First-principles data

Formula, Space group, Method, Remark, Result
CoO8SnTa2, "C2/c, monoclinic", r2SCAN+U, -, net moment per formula unit 0.00 μB
CsMnSe2, "I-4m2, tetragonal", r²SCAN, -, total magnetization 4.0 μB per formula unit
K6MnS4, "P63mc, hexagonal", r2SCAN+rVV10, -, magnetic moment 0.00 μB per formula unit
Ga2GeN4Zn, "I-42m, tetragonal", HSE06, -, total magnetic moment per formula unit 0.00 μB
V4Pd5, I4/mmm, r²SCAN, -, net magnetic moment 0.00 μB/formula unit
Se2Zn, "P-421m, tetragonal", r²SCAN, -, total magnetic moment 0.00 μB/formula unit
AgPb5Br12, C2/m, r2SCAN+rVV10, -, M_tot per f.u. 0.00 Bohr magnetons
I2OTh, "R3m, rhombohedral", r2SCAN+rVV10, -, total spin moment 0.00 μB/formula unit
H6ScZr, "Pm-3, cubic", r²SCAN, -, total spin moment 0.00 μB per formula unit
Ag2SiF6, Fm-3m, vdW-DF-cx, -, magnetic moment 0.00 μB per formula unit
CrFeTi, "Amm2, orthorhombic", r²SCAN, -, net moment 1.43 μB/formula unit
NaLiSr6Ir2O12, R32, LDA, another spin order may be lower, total magnetic moment 2.64 μB per formula unit